First-principles data

According to PBEsol+DMFT, a thin (112̄0)-oriented layer of ordered Hf₀.₇₅Ti₀.₂₅P (≈7 Å thick, P → As substitution at the outermost P sites) has a coefficient of the T-linear term in the electronic heat capacity of 3.130 mJ/(mol K²).
According to PBEsol+DMFT, the (110) surface of ErPd2Sn in Fm-3m (7.1 Å film) has a coefficient of the T-linear term in the electronic heat capacity of 2.596 mJ/(mol K²).
According to PBEsol+DMFT, ZrV₂Te₆ in C2/m has a coefficient of the T-linear term in the electronic heat capacity of 76.401 mJ/(mol K²).
At the PBEsol+DMFT level, L21 TaCo₂Al (+1% biaxial strain parallel to (001)) shows a coefficient of the T-linear term in the electronic heat capacity of 21.144 mJ/(mol K²).
According to PBEsol+DMFT, Fe₂CdSi in P4/mmm has a coefficient of the T-linear term in the electronic heat capacity of 41.48 mJ/(mol K²).
At the PBEsol+DMFT level, NbW₂ in Fd3̄m shows a coefficient of the T-linear term in the electronic heat capacity of 9.513 mJ/(mol K²).
At the PBEsol+DMFT level, HfTi₃CN₃ in Pm3̄m shows a coefficient of the T-linear term in the electronic heat capacity of 7.488 mJ/(mol K²).
At the PBEsol+DMFT level, ordered MgW₀.₅Mo₀.₅ in P4mm shows a coefficient of the T-linear term in the electronic heat capacity of 4.042 mJ/(mol K²).
At the PBEsol+DMFT level, Ir2Co8NiRh in C2 shows a coefficient of the T-linear term in the electronic heat capacity of 118.01 mJ/(mol K²).
At the PBEsol+DMFT level, PdPtSb₂ in P3̄m1 shows a coefficient of the T-linear term in the electronic heat capacity of 4.384 mJ/(mol K²).
At the PBEsol+DMFT level, NbNiSi in P4/nmm shows a coefficient of the T-linear term in the electronic heat capacity of 7.218 mJ/(mol K²).
According to PBEsol+DMFT, Heusler NbCo2Al in Fm-3m (+1.5% shear strain between [001] and [110]) has a coefficient of the T-linear term in the electronic heat capacity of 27.304 mJ/(mol K²).